{"formula": "Ag2Ga2SeSTe2", "sg": "P1", "xc": "GGA-PBEsol", "directional harmonic mean hole mass ⟨1/mh*⟩⁻¹ [m_e]": 0.124, "Hill shear modulus [GPa]": 18.82, "VRH Young's modulus [GPa]": 50.74, "Poisson's ratio from the Hill-averaged bulk and shear moduli": 0.348, "aggregate compressional wave velocity VP [km/s]": 3.740}